Simulation summary

Compound  Space group  Case  Theory  Remark  Result  observed
MgPt₂Sn₂  Pmmn  -  DFT (r2SCAN)  -  E_hull 52 meV/atom; energy of cohesion 4.55 eV/atom; density of states at the Fermi level 0.29 per eV per atom; bare electronic specific heat coefficient γ 3.40 mJ/(mol K²); crystal density 10.96 g/cc; formation enthalpy with spin-orbit coupling -0.596 eV/atom  -
amorphous Ge39Se54Te7  -  -  r2SCAN+rVV10  a learned potential made the glass  phonon entropy S_ph (T = 300 K) 4.86 k_B per atom; vibrational zero-point energy 27.2 meV/atom  -
Fe₃Pd₅  Cmmm  -  DFT (r2SCAN)  -  entropy of lattice vibrations at 50 K 26.4 J/(mol K); entropy of lattice vibrations at 100 K 93.6 J/(mol K); entropy of lattice vibrations at 200 K 204.8 J/(mol K); entropy of lattice vibrations at 298 K 278.4 J/(mol K); entropy of lattice vibrations at 600 K 414.4 J/(mol K); entropy of lattice vibrations at 1000 K 516.0 J/(mol K)  -
B2 MgAu  Pm-3m  -  DFT (r2SCAN)  -  E_hull 0.0 meV/atom; energy of cohesion 3.18 eV/atom; density of states at the Fermi level 0.27 per eV per atom; bare electronic specific heat coefficient γ 1.26 mJ/(mol K²); crystal density 10.49 g/cc; formation enthalpy with spin-orbit coupling -0.618 eV/atom  -
V3GeC  Cmcm  -  DFT (r2SCAN)  -  E_hull 0.0 meV/atom; energy of cohesion 5.64 eV/atom; density of states at the Fermi level 0.55 per eV per atom; bare electronic specific heat coefficient γ 6.50 mJ/(mol K²); crystal density 6.63 g/cc  -
Y3ScIn  Cmcm  -  DFT (r2SCAN)  -  E_hull 75 meV/atom; energy of cohesion 3.98 eV/atom; density of states at the Fermi level 0.78 per eV per atom; bare electronic specific heat coefficient γ 9.20 mJ/(mol K²); crystal density 4.96 g/cc  -
Co₂NNiZn  P4/mmm  -  PBEsol+DMFT  -  coefficient of the T-linear term in the electronic heat capacity 37.220 mJ/(mol K²)  -
Ca₂Cu₂Ga  Immm  temperature: 300  self-consistent phonons (a learned potential corrected by r2SCAN, on DFT's structure as the potential relaxed it when warm)  -  vibrational entropy at 300 K from SCPH with an r2SCAN-corrected machine-learning potential 185.5 J/(mol K); dynamical stabilization temperature (SCPH, r2SCAN-corrected potential) 0.0 K; degree of anharmonicity σ at 300 K from SCPH with a machine-learned potential corrected to r2SCAN, neglecting zero-point vibrations 0.27  -
Cu₂HfRh  I4/mmm  -  DFT (r2SCAN)  -  E_hull 0.0 meV/atom; energy of cohesion 5.38 eV/atom; density of states at the Fermi level 0.32 per eV per atom; bare electronic specific heat coefficient γ 3.04 mJ/(mol K²); crystal density 11.93 g/cc; formation enthalpy with spin-orbit coupling -0.481 eV/atom  -
Co₂Ni₇Pt₂  C2/m  -  PBEsol+DMFT  -  coefficient of the T-linear term in the electronic heat capacity 195.5 mJ/(mol K²)  -
LaRuPbSi  P21/m  +1% uniaxial strain along [010]  PBEsol+DMFT  -  coefficient of the T-linear term in the electronic heat capacity 3.896 mJ/(mol K²)  -
Bi₂CTi₄  I4/mmm  -  DFT (r2SCAN)  -  E_hull 32 meV/atom; energy of cohesion 4.88 eV/atom; density of states at the Fermi level 0.48 per eV per atom; bare electronic specific heat coefficient γ 7.98 mJ/(mol K²); crystal density 7.90 g/cc; formation enthalpy with spin-orbit coupling -0.440 eV/atom  -
AsCaO₆Pd  P312  -  DFT (r2SCAN)  -  E_hull 93 meV/atom; energy of cohesion 4.35 eV/atom; density of states at the Fermi level 0.50 per eV per atom; bare electronic specific heat coefficient γ 10.62 mJ/(mol K²); crystal density 4.83 g/cc  -
CoFeGa₂Mo₂V₂  P4̄m2  -  PBEsol+DMFT  -  coefficient of the T-linear term in the electronic heat capacity 54.352 mJ/(mol K²)  -
MgP₂Zr  R3̄m  -  DFT (r2SCAN)  -  E_hull 55 meV/atom; energy of cohesion 4.62 eV/atom; density of states at the Fermi level 0.15 per eV per atom; bare electronic specific heat coefficient γ 1.40 mJ/(mol K²); crystal density 3.87 g/cc  -
Pd₂Al with 3/8 of the Al sublattice occupied by Sb  -  -  DFT (r2SCAN)  -  ΔV/V on formation from the elements -10.3 %; enthalpy of formation from the elements -0.685 eV/atom; energy relative to competing phases 0.0096 eV/atom  -
NiI3  R-3  -  r2SCAN+U+rVV10  -  E_hull 126 meV/atom; density of states at the Fermi level 0.77 per eV per atom; bare electronic specific heat coefficient γ 7.24 mJ/(mol K²); crystal density 5.69 g/cc; formation enthalpy with spin-orbit coupling -0.104 eV/atom  -
AuSbSr₂  Fm3̄m  -  r2SCAN+rVV10  -  entropy of lattice vibrations at 50 K 48.0 J/(mol K); entropy of lattice vibrations at 100 K 100.8 J/(mol K); entropy of lattice vibrations at 200 K 165.2 J/(mol K); entropy of lattice vibrations at 298 K 204.0 J/(mol K); entropy of lattice vibrations at 600 K 273.2 J/(mol K); entropy of lattice vibrations at 1000 K 324.0 J/(mol K)  -
Ag₂BiTe₃  P2₁/m  -  r2SCAN+rVV10  -  E_hull 122 meV/atom; energy of cohesion 2.76 eV/atom; density of states at the Fermi level 0.43 per eV per atom; bare electronic specific heat coefficient γ 6.06 mJ/(mol K²); crystal density 7.59 g/cc; formation enthalpy with spin-orbit coupling -0.004 eV/atom  -
WHfNbO6  P312  -  PBEsol+DMFT  -  coefficient of the T-linear term in the electronic heat capacity 30.834 mJ/(mol K²)  -
InS₃Sn₂  Immm  -  DFT (r2SCAN)  -  E_hull 146 meV/atom; energy of cohesion 3.39 eV/atom; density of states at the Fermi level 0.22 per eV per atom; bare electronic specific heat coefficient γ 3.12 mJ/(mol K²); crystal density 5.20 g/cc; formation enthalpy with spin-orbit coupling -0.413 eV/atom  -
Ca₂Ge₃Rh₄Zn  P4̄m2  -  DFT (r2SCAN)  -  E_hull 11 meV/atom; energy of cohesion 4.67 eV/atom; density of states at the Fermi level 0.38 per eV per atom; bare electronic specific heat coefficient γ 9.0 mJ/(mol K²); crystal density 7.27 g/cc  -
N₃Ta₄Y₂Zn₃  C2/c  -  DFT (r2SCAN)  -  E_hull 148 meV/atom; energy of cohesion 5.77 eV/atom; density of states at the Fermi level 0.45 per eV per atom; bare electronic specific heat coefficient γ 12.7 mJ/(mol K²); crystal density 10.5 g/cc; formation enthalpy with spin-orbit coupling -0.864 eV/atom  -
C₂RhU₂  I4/mmm  -  r2SCAN, quasi-harmonic to first order, at constant pressure, with the electrons' part, if any  -  r2SCAN isobaric heat capacity at 300 K 112.5 J/(mol K)  -
Au₃Ba₆In  P2₁/m  -  DFT (r2SCAN)  -  E_hull 39 meV/atom; energy of cohesion 3.07 eV/atom; density of states at the Fermi level 0.75 per eV per atom; bare electronic specific heat coefficient γ 17.7 mJ/(mol K²); crystal density 5.87 g/cc; formation enthalpy with spin-orbit coupling -0.577 eV/atom  -
AsB₂Hf₂Ru₅  P4/mbm  -  DFT (r2SCAN)  -  E_hull 0.0 meV/atom; energy of cohesion 6.65 eV/atom; density of states at the Fermi level 0.30 per eV per atom; bare electronic specific heat coefficient γ 7.0 mJ/(mol K²); crystal density 12.1 g/cc; formation enthalpy with spin-orbit coupling -0.709 eV/atom  -
CuGdSb₂  P4/nmm  -  DFT (r2SCAN)  -  E_hull 0.0 meV/atom; energy of cohesion 3.95 eV/atom; density of states at the Fermi level 0.30 per eV per atom; bare electronic specific heat coefficient γ 2.84 mJ/(mol K²); crystal density 8.33 g/cc; formation enthalpy with spin-orbit coupling -0.703 eV/atom  -
Li₂TiO₃ (lithium metatitanate)  Fddd  -  r2SCAN+U, harmonic  -  phonon entropy at 298 K calculated with r²SCAN+U 91.8 J/(mol K); lowest phonon frequency at cell-doubling wave vectors (r2SCAN+U, negative if imaginary) 68 cm-1; ratio of upper to lower edge of the lowest phonon band gap (r2SCAN+U, 1 if no gap) 1; r2SCAN+U maximum zone-center phonon frequency without the nonanalytic correction 739 cm-1; largest imaginary phonon frequency (r2SCAN+U, reported as negative, 0 if none) 0 cm-1; softest zone-centre optic mode frequency (r²SCAN+U, negative when imaginary) 92 cm-1  Li2TiO3 (C2/c): standard entropy 91.8 J/(mol K) (298.15 K)
Ga₃TiV₂  Cmmm  -  PBEsol+DMFT  -  coefficient of the T-linear term in the electronic heat capacity 9.408 mJ/(mol K²)  -
Ni₂SnY₂  Cmmm  -  DFT (r2SCAN)  -  E_hull 14 meV/atom; energy of cohesion 4.75 eV/atom; density of states at the Fermi level 0.61 per eV per atom; bare electronic specific heat coefficient γ 7.20 mJ/(mol K²); crystal density 6.80 g/cc; formation enthalpy with spin-orbit coupling -0.592 eV/atom  -
FeLaSn₃  I4mm  -  DFT (r2SCAN)  -  E_hull 124 meV/atom; energy of cohesion 4.00 eV/atom; density of states at the Fermi level 0.46 per eV per atom; bare electronic specific heat coefficient γ 5.40 mJ/(mol K²); crystal density 7.36 g/cc; formation enthalpy with spin-orbit coupling -0.325 eV/atom  -
Sc3Ru2IrAl3  P-62m  -  DFT (r2SCAN)  -  E_hull 94 meV/atom; energy of cohesion 5.47 eV/atom; density of states at the Fermi level 0.72 per eV per atom; bare electronic specific heat coefficient γ 15.21 mJ/(mol K²); crystal density 6.65 g/cc; formation enthalpy with spin-orbit coupling -0.734 eV/atom  -